Simulation summary

1. triclinic Mg4ZrN4 [P-1], electron carriers: r2SCAN with spin–orbit coupling thermoelectric power at 300 K and a carrier density of 1e+18 cm⁻³ -373 μV/K, thermoelectric power at 300 K and a carrier density of 1e+19 cm⁻³ -186 μV/K, thermoelectric power at 300 K and a carrier density of 1e+20 cm⁻³ -56 μV/K
2. orthorhombic SnTe [Pnma], electron carriers: r2SCAN with spin–orbit coupling (remark: The undoped crystal's own electrons and holes change the coefficient by 10 μV/K or more up to 10¹⁸ per cm³ at 300 K, up to 10¹⁹ at 600 K and up to 10¹⁹ at 900 K, and the second set's often at heavier doping and lower temperature too. Those values hang on the gap, and on giving electrons and holes the same relaxation time. r2SCAN usually makes a gap too narrow. HSE06 gives these bands a gap of 0.37 eV) thermoelectric power at 300 K and a carrier density of 1e+18 cm⁻³ -412 μV/K, thermoelectric power at 300 K and a carrier density of 1e+20 cm⁻³ -69 μV/K, thermoelectric power at 300 K and a carrier density of 1e+21 cm⁻³ -32 μV/K